With DFT-HSE06, we obtain for Gd2MgO2Se2 [P4_2/nmc] a calculated band gap of 3.35 eV.
With DFT-r2SCAN, we obtain for a chemically disordered alloy of Cu2ZnSiSeS3 [Pmn2_1] an avg. NN spacing (Cu–Se) of 2.41 angstrom, an avg. NN spacing (Cu–S) of 2.29 angstrom, an avg. NN spacing (Zn–Se) of 2.45 angstrom, an avg. NN spacing (Zn–S) of 2.36 angstrom, an avg. NN spacing (Si–Se) of 2.28 angstrom and an avg. NN spacing (Si–S) of 2.15 angstrom.
Calculations on Fe2NiCu [Pmmm] with DFT-r2SCAN yield a 3d-projected local density of states at the Fermi level per eV per iron atom of 0.49, a 3d-projected local density of states at the Fermi level per eV per nickel atom of 0.37 and a 3d-projected local density of states at the Fermi level per eV per copper atom of 0.14.
With DFT-HSE06, we obtain for CuMn3Br8 [C2/m] a calculated band gap of 1.36 eV.
Calculations on AgZn2WO6 [C2/m] with DFT-r2SCAN yield a magnitude of ms(Ag) with SOC of 0.42 μB.
With DFT-r2SCAN, we obtain for Cm4NiRh3 [Pmm2] a formation energy from the elements of -0.66 eV per atom.
With DFT-r2SCAN, we obtain for Cr2NiRh [P4/mmm] an interband part of Im ε(ω) at a photon energy of 0.5 eV of 65, an interband part of Im ε(ω) at a photon energy of 0.75 eV of 58, an interband part of Im ε(ω) at a photon energy of 1 eV of 42, an interband part of Im ε(ω) at a photon energy of 1.25 eV of 48, an interband part of Im ε(ω) at a photon energy of 1.5 eV of 28 and an interband part of Im ε(ω) at a photon energy of 2 eV of 25.
With DFT-r2SCAN, we obtain for ScAg2Au [I-4m2] a V/N of 18.0 Å3/atom.